Computed values

With r2SCAN+U+rVV10, we obtain for VCl3 (P-1, No. 2) a magnetization M of 0.00 μB per atom.

Calculations on K2MnNb6Cl18 (R-3, No. 148) with r2SCAN+U yield a magnetization M of 0.19 μB per atom.